InLiO (space group P4/mmm); MACE-MPA-0 (machine-learned potential); unit cell volume (Z = 1) 40.77 Å³; volume per atom 13.59 Å³
Ag2AuIn (space group P3m1); PET-OMAD-S (machine-learned potential); cell volume 72.58 Å³; number of formula units Z 1; volume per atom 18.15 Å³
C26H20B2F8N8Pd (space group P-1); r2SCAN+rVV10; unit cell volume 629.2 Å³; number of atoms in the cell 65
As4HgIn4Se (space group R3m); PBEsol; unit cell volume (hexagonal axes, Z = 3) 852.2 Å³; volume per atom 28.41 Å³
chalcopyrite CuGaS2; PBE; volume of the unit cell (Z = 4) 306.7 Å³; volume per atom 19.17 Å³
C14H10N4O4 (space group P-1); HSE06+D3; unit cell volume 336.7 Å³; number of atoms in the cell 32
VMnP (space group Pnma); r2SCAN; conventional cell volume 143.4 Å³; number of atoms in the cell 12
MgO12P3Ti2 (space group R-3c); r2SCAN+U; unit cell volume (hexagonal axes, 108 atoms) 1313 Å³; volume per atom 12.16 Å³
Ba3ClO10P3 (space group Pca2_1); BEEF-vdW; conventional cell volume (68 atoms) 1193 Å³
BCuNi (space group Fdd2); PBE; unit-cell volume (Z = 16) 481.9 Å³; volume per atom 10.04 Å³
C2FeSm (space group Amm2); r2SCAN; unit-cell volume 104.8 Å³; number of formula units Z 2
cubic perovskite KSnI3 (space group Pm-3m); MACE-MPA-0 (machine-learned potential); conventional cell volume (5 atoms) 244.0 Å³